According to r²SCAN+rVV10, ZnLaNaTe<sub>3</sub> [Cmcm] has a ΔE<sub>f</sub> of -1.22 eV per atom. At the r2SCAN level, ordered Mg<sub>2</sub>Ge<sub>0.25</sub>Si<sub>0.75</sub>O<sub>4</sub> [Pm] shows a ΔE<sub>f</sub> of -2.94 eV per atom. At the r2SCAN level, AuTm<sub>2</sub> [Pnma] shows a ΔE<sub>f</sub> of -0.77 eV per atom. At the r2SCAN level, GaFe<sub>2</sub>Si [Fm-3m] shows a ΔE<sub>f</sub> of -0.03 eV per atom. According to HSE06, GeTcO4 [I41md] has a ΔE<sub>f</sub> of -1.62 eV per atom. At the PBEsol level, CdAg<sub>2</sub>SiSe<sub>4</sub> [Pmn2<sub>1</sub>] shows a ΔE<sub>f</sub> of -0.33 eV per atom. At the r2SCAN level, Co<sub>2</sub>MgSc<sub>2</sub> [P4/m] shows a ΔE<sub>f</sub> of -0.11 eV per atom. According to r2SCAN, SrTaO2N [Pmc21] has a ΔE<sub>f</sub> of -2.68 eV per atom. According to r2SCAN, Zr<sub>2</sub>SbON<sub>3</sub> [P-3m1] has a ΔE<sub>f</sub> of -1.32 eV per atom. According to r²SCAN+rVV10, SnIn<sub>2</sub>Te [R3m] has a ΔE<sub>f</sub> of -0.16 eV per atom. At the PBEsol level, LaIr2Zn2 [I4/mmm] shows a ΔE<sub>f</sub> of -0.33 eV per atom. At the PBEsol level, MnNiSe2O8 [P-3m1] (remark: not the ground state) shows a ΔE<sub>f</sub> of -0.70 eV per atom. According to r2SCAN, Au<sub>4</sub>Mg<sub>2</sub>Sr [I4/mmm] has a ΔE<sub>f</sub> of -0.67 eV per atom. At the r²SCAN+U level, BaCuO<sub>2</sub> (barium cuprate) [P3<sub>1</sub>21] shows a ΔE<sub>f</sub> of -1.83 eV per atom. According to r2SCAN, AlH<sub>2</sub>P<sub>3</sub>O<sub>10</sub> [P2<sub>1</sub>/c] has a ΔE<sub>f</sub> of -2.29 eV per atom. According to r2SCAN, SnMnZr [P6<sub>3</sub>/mmc] has a ΔE<sub>f</sub> of -0.39 eV per atom.